DFT results

MgCuYSe$_3$ (P2$_1$/m), free carriers (electrons) / HSE06 + spin-orbit coupling / peak thermoelectric power factor per relaxation time at 900 K for a thermopower magnitude of 100 μV/K or more 16 ×10¹⁰ W/(m K² s)
AgIO4 (I41/a), electrons / HSE06 + spin-orbit coupling / highest power factor normalised by the relaxation time at room temperature 2.6 ×10¹⁰ W/(m K² s) / highest power factor normalised by the relaxation time at 600 K 7.0 ×10¹⁰ W/(m K² s) / highest power factor normalised by the relaxation time at 900 K 12 ×10¹⁰ W/(m K² s)
GeSeS (P2$_1$/c), p-type conduction / r2SCAN + spin-orbit coupling / highest power factor normalised by the relaxation time at room temperature 26 ×10¹⁰ W/(m K² s) / highest power factor normalised by the relaxation time at 600 K 41 ×10¹⁰ W/(m K² s) / highest power factor normalised by the relaxation time at 900 K 43 ×10¹⁰ W/(m K² s)
CaF$_2$ (Pnma), free carriers (electrons) / r2SCAN + spin-orbit coupling / peak thermoelectric power factor per relaxation time at room temperature for a thermopower magnitude of 100 μV/K or more 6.3 ×10¹⁰ W/(m K² s)
alpha-HgS, p-type conduction / r2SCAN + spin-orbit coupling / highest power factor normalised by the relaxation time at room temperature 13 ×10¹⁰ W/(m K² s) / highest power factor normalised by the relaxation time at 600 K 29 ×10¹⁰ W/(m K² s) / highest power factor normalised by the relaxation time at 900 K 42 ×10¹⁰ W/(m K² s)
HgCdSe2 (Cm), holes / HSE06 + spin-orbit coupling / highest power factor normalised by the relaxation time at room temperature 6.5 ×10¹⁰ W/(m K² s) / highest power factor normalised by the relaxation time at 600 K 23 ×10¹⁰ W/(m K² s) / highest power factor normalised by the relaxation time at 900 K 43 ×10¹⁰ W/(m K² s)
BiTl$_3$Cl$_6$ (P4$_2$/m), p-type conduction / r2SCAN + spin-orbit coupling / highest power factor normalised by the relaxation time at room temperature 8.4 ×10¹⁰ W/(m K² s) / highest power factor normalised by the relaxation time at 600 K 16 ×10¹⁰ W/(m K² s) / highest power factor normalised by the relaxation time at 900 K 19 ×10¹⁰ W/(m K² s)
Al$_2$Ru (I4/mmm), p-type conduction / HSE06 + spin-orbit coupling / peak thermoelectric power factor per relaxation time at room temperature for a thermopower magnitude of 100 μV/K or more 8.4 ×10¹⁰ W/(m K² s) / peak thermoelectric power factor per relaxation time at 600 K for a thermopower magnitude of 100 μV/K or more 42 ×10¹⁰ W/(m K² s)
SnZnBa (P6$_3$/mmc), p-type conduction / r2SCAN + spin-orbit coupling (remark: The undoped crystal's own electrons and holes change the coefficient by 10 μV/K or more up to 10²⁰ per cm³ at 300 K, up to 10²⁰ at 600 K and up to 10²¹ at 900 K, and the second set's often at heavier doping and lower temperature too. Those values, of which some even have their sign reversed, hang on the overlap, and on giving electrons and holes the same relaxation time. r2SCAN can close a real gap) / highest power factor normalised by the relaxation time at room temperature 1.1 ×10¹⁰ W/(m K² s) / highest power factor normalised by the relaxation time at 600 K 4.5 ×10¹⁰ W/(m K² s) / highest power factor normalised by the relaxation time at 900 K 8.7 ×10¹⁰ W/(m K² s)
ZnAg$_2$SiTe$_4$ (I-4), free carriers (electrons) / r2SCAN + spin-orbit coupling (remark: The undoped crystal's own electrons and holes change the coefficient by 10 μV/K or more up to 10¹⁸ per cm³ at 900 K, and the second set's often at heavier doping and lower temperature too. Those values hang on the gap, and on giving electrons and holes the same relaxation time. r2SCAN usually makes a gap too narrow. HSE06 gives these bands a gap of 1.38 eV) / peak thermoelectric power factor per relaxation time at room temperature for a thermopower magnitude of 100 μV/K or more 5.2 ×10¹⁰ W/(m K² s)
kesterite SnBeCu$_2$Se$_4$, p-type conduction / HSE06 + spin-orbit coupling / highest power factor normalised by the relaxation time at room temperature 12 ×10¹⁰ W/(m K² s) / highest power factor normalised by the relaxation time at 600 K 38 ×10¹⁰ W/(m K² s) / highest power factor normalised by the relaxation time at 900 K 65 ×10¹⁰ W/(m K² s)
stannite Ag2CdGeSe4 (I-42m), holes / HSE06 + spin-orbit coupling / peak thermoelectric power factor per relaxation time at room temperature for a thermopower magnitude of 100 μV/K or more 8.1 ×10¹⁰ W/(m K² s)
Sr2PtTeO6 (C2/m), holes / HSE06 + spin-orbit coupling / highest power factor normalised by the relaxation time at room temperature 11 ×10¹⁰ W/(m K² s) / highest power factor normalised by the relaxation time at 600 K 19 ×10¹⁰ W/(m K² s) / highest power factor normalised by the relaxation time at 900 K 22 ×10¹⁰ W/(m K² s)
CaSeO$_4$ (Cmce), free carriers (electrons) / HSE06 + spin-orbit coupling / highest power factor normalised by the relaxation time at room temperature 3.0 ×10¹⁰ W/(m K² s) / highest power factor normalised by the relaxation time at 600 K 8.3 ×10¹⁰ W/(m K² s) / highest power factor normalised by the relaxation time at 900 K 15 ×10¹⁰ W/(m K² s)
Cu2MgSiTeSe3 (Cm), holes / r2SCAN + spin-orbit coupling (remark: The undoped crystal's own electrons and holes change the coefficient by 10 μV/K or more up to 10¹⁸ per cm³ at 900 K, and the second set's often at heavier doping and lower temperature too. Those values hang on the gap, and on giving electrons and holes the same relaxation time. r2SCAN usually makes a gap too narrow. HSE06 gives these bands a gap of 1.70 eV) / peak thermoelectric power factor per relaxation time at room temperature for a thermopower magnitude of 100 μV/K or more 15 ×10¹⁰ W/(m K² s)
ZnCdO$_2$ (Pna2$_1$), free carriers (electrons) / HSE06 + spin-orbit coupling / highest power factor normalised by the relaxation time at room temperature 1.8 ×10¹⁰ W/(m K² s) / highest power factor normalised by the relaxation time at 600 K 5.0 ×10¹⁰ W/(m K² s) / highest power factor normalised by the relaxation time at 900 K 9.1 ×10¹⁰ W/(m K² s)
Ca2Si5N8 (Cc), electrons / r2SCAN + spin-orbit coupling / highest power factor normalised by the relaxation time at room temperature 3.0 ×10¹⁰ W/(m K² s) / highest power factor normalised by the relaxation time at 600 K 8.0 ×10¹⁰ W/(m K² s) / highest power factor normalised by the relaxation time at 900 K 13 ×10¹⁰ W/(m K² s)
Sn$_4$SrTe$_5$ (Immm), free carriers (electrons) / r2SCAN + spin-orbit coupling (remark: The undoped crystal's own electrons and holes change the coefficient by 10 μV/K or more up to 10¹⁸ per cm³ at 600 K and up to 10¹⁹ at 900 K, and the second set's often at heavier doping and lower temperature too. Those values hang on the gap, and on giving electrons and holes the same relaxation time. r2SCAN usually makes a gap too narrow. HSE06 gives these bands a gap of 0.48 eV) / highest power factor normalised by the relaxation time at room temperature 15 ×10¹⁰ W/(m K² s) / highest power factor normalised by the relaxation time at 600 K 60 ×10¹⁰ W/(m K² s) / highest power factor normalised by the relaxation time at 900 K 120 ×10¹⁰ W/(m K² s)
BeZnSe$_2$ (I-42d), p-type conduction / r2SCAN + spin-orbit coupling / peak thermoelectric power factor per relaxation time at 600 K for a thermopower magnitude of 100 μV/K or more 26 ×10¹⁰ W/(m K² s)
Ga$_4$CaO$_7$ (C2/c), free carriers (electrons) / r2SCAN + spin-orbit coupling / highest power factor normalised by the relaxation time at room temperature 2.5 ×10¹⁰ W/(m K² s) / highest power factor normalised by the relaxation time at 600 K 7.0 ×10¹⁰ W/(m K² s) / highest power factor normalised by the relaxation time at 900 K 13 ×10¹⁰ W/(m K² s)
BaAgSb (P63/mmc), holes / r2SCAN + spin-orbit coupling (remark: The undoped crystal's own electrons and holes change the coefficient by 10 μV/K or more up to 10¹⁸ per cm³ at 300 K, up to 10¹⁹ at 600 K and up to 10¹⁹ at 900 K, and the second set's often at heavier doping and lower temperature too. Those values hang on the gap, and on giving electrons and holes the same relaxation time. r2SCAN usually makes a gap too narrow. HSE06 gives these bands a gap of 0.33 eV) / peak thermoelectric power factor per relaxation time at room temperature for a thermopower magnitude of 100 μV/K or more 1.6 ×10¹⁰ W/(m K² s) / peak thermoelectric power factor per relaxation time at 600 K for a thermopower magnitude of 100 μV/K or more 6.1 ×10¹⁰ W/(m K² s) / peak thermoelectric power factor per relaxation time at 900 K for a thermopower magnitude of 100 μV/K or more 16 ×10¹⁰ W/(m K² s)
Al$_2$MgSe$_4$ (I-4), free carriers (electrons) / HSE06 + spin-orbit coupling / peak thermoelectric power factor per relaxation time at room temperature for a thermopower magnitude of 100 μV/K or more 4.5 ×10¹⁰ W/(m K² s) / peak thermoelectric power factor per relaxation time at 600 K for a thermopower magnitude of 100 μV/K or more 25 ×10¹⁰ W/(m K² s)
CaMg3Si4O12 (C2), holes / HSE06 + spin-orbit coupling / highest power factor normalised by the relaxation time at room temperature 15 ×10¹⁰ W/(m K² s) / highest power factor normalised by the relaxation time at 600 K 19 ×10¹⁰ W/(m K² s) / highest power factor normalised by the relaxation time at 900 K 20 ×10¹⁰ W/(m K² s)
BeMgSi$_2$As$_4$ (I-4), free carriers (electrons) / HSE06 + spin-orbit coupling / highest power factor normalised by the relaxation time at room temperature 11 ×10¹⁰ W/(m K² s) / highest power factor normalised by the relaxation time at 600 K 37 ×10¹⁰ W/(m K² s) / highest power factor normalised by the relaxation time at 900 K 74 ×10¹⁰ W/(m K² s)
Al$_2$Ru$_3$Si$_3$ (P-1), free carriers (electrons) / HSE06 + spin-orbit coupling / peak thermoelectric power factor per relaxation time at room temperature for a thermopower magnitude of 100 μV/K or more 13 ×10¹⁰ W/(m K² s)
C4H8Li2O8 (P-1), electrons / r2SCAN + spin-orbit coupling (remark: The electrons are so heavy that they may hop rather than move in bands, which the calculation assumes) / highest power factor normalised by the relaxation time at room temperature 5.8 ×10¹⁰ W/(m K² s) / highest power factor normalised by the relaxation time at 600 K 5.5 ×10¹⁰ W/(m K² s) / highest power factor normalised by the relaxation time at 900 K 5.0 ×10¹⁰ W/(m K² s)
La$_4$O$_4$Se$_3$ (Amm2), free carriers (electrons) / r2SCAN + spin-orbit coupling / highest power factor normalised by the relaxation time at room temperature 17 ×10¹⁰ W/(m K² s) / highest power factor normalised by the relaxation time at 600 K 48 ×10¹⁰ W/(m K² s) / highest power factor normalised by the relaxation time at 900 K 74 ×10¹⁰ W/(m K² s)
KSbP$_2$S$_6$ (P2$_1$), p-type conduction / r2SCAN + spin-orbit coupling / highest power factor normalised by the relaxation time at room temperature 5.1 ×10¹⁰ W/(m K² s) / highest power factor normalised by the relaxation time at 600 K 10 ×10¹⁰ W/(m K² s) / highest power factor normalised by the relaxation time at 900 K 12 ×10¹⁰ W/(m K² s)
BiS2 (C2/m), electrons / r2SCAN + spin-orbit coupling (remark: The undoped crystal's own electrons and holes change the coefficient by 10 μV/K or more up to 10¹⁸ per cm³ at 900 K, and the second set's often at heavier doping and lower temperature too. Those values hang on the gap, and on giving electrons and holes the same relaxation time. r2SCAN usually makes a gap too narrow. HSE06 gives these bands a gap of 1.23 eV) / highest power factor normalised by the relaxation time at room temperature 8.3 ×10¹⁰ W/(m K² s) / highest power factor normalised by the relaxation time at 600 K 21 ×10¹⁰ W/(m K² s) / highest power factor normalised by the relaxation time at 900 K 31 ×10¹⁰ W/(m K² s)
ScYO$_3$ (Ibca), free carriers (electrons) / HSE06 + spin-orbit coupling / highest power factor normalised by the relaxation time at room temperature 3.2 ×10¹⁰ W/(m K² s) / highest power factor normalised by the relaxation time at 600 K 8.7 ×10¹⁰ W/(m K² s) / highest power factor normalised by the relaxation time at 900 K 14 ×10¹⁰ W/(m K² s)
SnAuAs (C2), free carriers (electrons) / HSE06 + spin-orbit coupling / highest power factor normalised by the relaxation time at room temperature 21 ×10¹⁰ W/(m K² s) / highest power factor normalised by the relaxation time at 600 K 59 ×10¹⁰ W/(m K² s) / highest power factor normalised by the relaxation time at 900 K 96 ×10¹⁰ W/(m K² s)
Ga8BiAs7 (F-43m), electrons / r2SCAN + spin-orbit coupling (remark: The undoped crystal's own electrons and holes change the coefficient by 10 μV/K or more up to 10¹⁸ per cm³ at 300 K, up to 10¹⁸ at 600 K and up to 10¹⁹ at 900 K, and the second set's often at heavier doping and lower temperature too. Those values hang on the gap, and on giving electrons and holes the same relaxation time. r2SCAN can close a real gap) / highest power factor normalised by the relaxation time at room temperature 0.61 ×10¹⁰ W/(m K² s) / highest power factor normalised by the relaxation time at 600 K 5.2 ×10¹⁰ W/(m K² s) / highest power factor normalised by the relaxation time at 900 K 19 ×10¹⁰ W/(m K² s)